DFT results

ScAu6Zn8 (space group R-3) | r²SCAN | CIELAB lightness L* 82 | a* (CIELAB colour) -1 | CIELAB b* -3 | metric chroma C*_ab 4
γ-TiCu, biaxially strained by -2.4% in the (100) plane | GAM | lowest optical phonon frequency at Γ (imaginary shown as negative) 194.6 1/cm
LaCoAg (space group Pmma) | r²SCAN | largest spin magnetic moment in an atom-centered sphere 1.61 Bohr magnetons
Co(SO4)2 (space group P1) | r2SCAN+U | energy above the convex hull 141 meV/atom | D_calc 2.92 g/cm³
Cu9Fe9S16 (space group P-42m) | r²SCAN | worst-axis ρ_0λ 194 ×10⁻¹⁶ Ω m² | degree of spin polarization of the current 65 %
PbS(111)/InSe(0001) (P-6m2) | r2SCAN+rVV10 | work of separation 0.249 J m⁻² | shortest interfacial contact distance 3.59 Å | interfacial dipole -0.460 eV
(111) B2 VMn surface, outermost layer Mn, subsurface V | r²SCAN | work function Φ 3.92 eV
NiAg2Cu3Sn6 (space group P3m1) | PET-OMat-S (machine-learned potential) | K_0 67 GPa
RbCuMgF6 (space group Imma) | r²SCAN | energy above the convex hull 0.0 meV/atom | cohesive energy per atom 4.04 eV/atom | D_calc 3.70 g/cm³
BaCa3Zn2N2Sb2 (space group Pm) | optB88-vdW (remark: doubtful: it includes the strain energy of another functional's geometry) | energy relative to the composition-weighted average of Ca2ZnNSb and Ba2ZnNSb in their P21/m forms 11.34 meV/atom
Cu8Ga2Al (space group C2/m) | r²SCAN | unscreened Drude plasma energy 7.83 eV | minimum principal-axis bare plasma energy ħω_p,min 7.28 eV | position of the lowest plasmon resonance 16.59 eV | Q_LSP (−ε′/ε″) at 633 nm 1.1 | fraction of incident sunlight absorbed by an opaque specimen 23 % | visible light transmission (VLT) through a 10 nm film 34 %
InPSe3S (space group P1) | r2SCAN+rVV10 and r2SCAN | maximum longitudinal piezoelectric coefficient e_33* 0.18 C m⁻² | largest longitudinal piezoelectric modulus d 4.9 pC/N | highest piezoelectric d constant for shear deformation 15.2 pC/N | hydrostatic charge coefficient d_h (absolute value) 2.3 pC/N | maximum longitudinal piezoelectric voltage coefficient 58.5 mV m/N | maximum thickness-mode electromechanical coupling coefficient k_t² 0.7 %
C16H14S2 (space group P-1) | r2SCAN+rVV10 | energy above the convex hull 484 meV/atom | cohesive energy per atom 4.73 eV/atom | D_calc 1.56 g/cm³
V2NbCo3 (space group P4/mmm) | SevenNet-0 (machine-learned potential) (remark: doubtful: it relaxed to a cell whose proportions differ from the given one's by over 8%; without LO-TO splitting) | highest phonon wavenumber at q = 0 (without LO–TO splitting) 193 1/cm
SrZrWO6 (space group P-31c), electrons | HSE06 + spin-orbit coupling (remark: The electrons are so heavy that they may hop rather than move in bands, which the calculation assumes) | S (300 K, doping 1e+18 cm⁻³) -688 μV K⁻¹ | S (300 K, doping 1e+19 cm⁻³) -490 μV K⁻¹ | S (300 K, doping 1e+20 cm⁻³) -299 μV K⁻¹ | S (300 K, doping 1e+21 cm⁻³) -134 μV K⁻¹
HfTaS2Se2 (space group P-3m1), Cl atom occupying a Se lattice site (ClSe), substituted fraction x = 1/8 | optPBE-vdW | DOS within ~0.4 eV of E_F 0.327 states/eV per atom